DFT results

DFT (r2SCAN) run on Ta5Ga2C3 (space group R-3m), (01-12) surface finished: work function Φ = 3.89 eV
DFT (r2SCAN) run on (0 0 1) RuZnSr2O6 surface (space group C2/m, #12), top layer half a plane of Zn, then O finished: work function Φ = 4.38 eV
DFT (r2SCAN) run on Ti2VAl3 (space group Cmmm), (110) surface, ending in half a plane of Al over Ti, Al and Ti finished: work function Φ = 4.00 eV
HSE12s+SOC run on (0 1 0) Ti2HfN2 surface (space group Immm, #71), 4.1 Å film finished: work function Φ = 2.80 eV
DFT (r2SCAN) run on (0001) Al2YC2 surface (space group P6_3/mmc, #194) finished: work function Φ = 2.83 eV
DFT (r2SCAN) run on (10-11) RhEuSr3O6 surface (space group R-3c, #167), top layer Sr, then O finished: work function Φ = 2.85 eV
r2SCAN+rVV10 run on (11-20) Co3MnV2 surface (space group P-3m1, #164) finished: work function Φ = 4.65 eV
DFT (r2SCAN) run on Ca2YIrO6 (space group P21/c), (010) surface, ending in O over O finished: work function Φ = 4.51 eV